Simulation summary

AlAsIn<sub>3</sub>N<sub>3</sub> [Pm, #6], under +2.4% of biaxial strain in the (100) plane (on the ordered crystal's own axes) | PBEsol | a-axis lattice constant 5.774 Å | b lattice parameter 3.747 Å | c lattice constant 6.414 Å
PdP2O7 [P21/c] | r2SCAN | energy above the convex hull 0.0 meV atom⁻¹ | cohesive energy per atom 4.79 eV atom⁻¹ | ρ 3.86 g/cm3
Cu<sub>2</sub>MnNi [P4/mmm, #123] | r2SCAN | occupation n_3d per Mn atom 5.6 | centre of gravity of the occupied Mn 3d states with respect to the Fermi energy -3.29 eV | occupation n_3d per Ni atom 8.9 | centre of gravity of the occupied Ni 3d states with respect to the Fermi energy -2.06 eV | occupation n_3d per Cu atom 9.7 | centre of gravity of the occupied Cu 3d states with respect to the Fermi energy -3.43 eV
Zn2SnO4 [Cmmm] | r2SCAN | formation enthalpy -1.71 eV atom⁻¹
Al<sub>2</sub>As<sub>5</sub>Ga<sub>2</sub>In [Imm2, #44] | r2SCAN (remark: without LO-TO splitting) | highest-frequency Γ mode without LO–TO splitting 384 cm^-1
Cl<sub>8</sub>Fe<sub>2</sub>Zn [C2/m, #12] | r²SCAN+U+rVV10 | energy above the convex hull 72 meV atom⁻¹ | ρ 2.75 g/cm3
amorphous Hf<sub>12.5</sub>Zr<sub>8.6</sub>Lu<sub>7.9</sub>Al<sub>6.8</sub>O<sub>64.2</sub> | r2SCAN (remark: a learned potential made the glass) | static relative permittivity ε<sub>r</sub> 17.602
Cs2SN2 [R-3m] | PBEsol | formation enthalpy -0.64 eV atom⁻¹
hafnon (hafnium silicate), V<sub>Si</sub>-F<sub>O</sub> complex | HSE06 (remark: the host may rearrange around F_O–v_Si(0); F_O–v_Si can rearrange into a lower defect) | metastable ε(-/0) − E<sub>v</sub> 3.06 eV | metastable E<sub>c</sub> − ε(-/0) 4.18 eV
amorphous Zr–La–O–N (23.4 at.% Zr, 15.6 at.% La, 42.7 at.% O and 18.3 at.% N) | r²SCAN+rVV10 (remark: a learned potential made the glass) | mass density 5.73 g/cm3
GeSe<sub>4</sub>Sr<sub>3</sub> [Pmm2, #25] | r²SCAN+rVV10 | density of states effective mass for electrons 1.3 m_0 | effective density of states at the conduction band edge at 300 K 3.7e+19 cm⁻³ | splitting between the lowest and second-lowest conduction bands 1.54 eV | hole effective mass 0.66 m_0 | m<sub>h</sub>* (DOS) 2.0 m_0 | effective density of states at the valence band edge at 300 K 6.9e+19 cm⁻³
H<sub>3</sub>NiSc [Cmcm, #63] | r²SCAN, from the Fermi surface | directionally averaged Drude plasma energy 3.95 eV
MnAlB3O7 [C2/m] | r²SCAN+U | volume 8.2 Å³/atom
AgS<sub>4</sub>SbSc [Imma, #74] | r2SCAN | D(E<sub>F</sub>) with spin-orbit interaction 0.31 per eV per atom
Gd6BiO12 [R-3] | r2SCAN | gadolinium electric field gradient (V<sub>zz</sub>) -13.7 ×10²¹ V/m² | EFG asymmetry parameter η at the Gd site 0.56 | modulus of the gadolinium nuclear quadrupole coupling e²Qq/h 421 MHz | highest Gd NQR frequency 221 MHz | bismuth electric field gradient (V<sub>zz</sub>) 18.7 ×10²¹ V/m² | EFG asymmetry parameter η at the Bi site 0.00
Co<sub>3</sub>F<sub>12</sub>K<sub>2</sub>Sc [C2/m, #12] | r²SCAN+U | hole effective mass along b 2.6 m_0